r²SCAN run on Ni₄PtSn (space group P6/mmm) finished: magnetic moment per atom = 0.35 Bohr magnetons per atom
HSE06 run on BaLaMnO₄ (space group I4mm) finished: magnetic moment per atom = 0.57 Bohr magnetons per atom
HISS run on CoCu₃ (space group I4/mmm) finished: magnetic moment per atom = 0.48 Bohr magnetons per atom
r²SCAN run on Fe₃Al₈ (space group C2/c) finished: magnetic moment per atom = 0.00 Bohr magnetons per atom
r²SCAN run on TaWCuAl₅ (space group Pmm2) finished: magnetic moment per atom = 0.00 Bohr magnetons per atom
r²SCAN run on La2SbN (space group P21/m) finished: magnetic moment per atom = 0.00 Bohr magnetons per atom
r²SCAN run on Co₂UN₂ (space group C2/c) (remark: the magnetic order is undecided) finished: magnetic moment per atom = 0.66 Bohr magnetons per atom
r2SCAN+rVV10 run on CePa2O7 (space group R-3m) finished: magnetic moment per atom = 0.00 Bohr magnetons per atom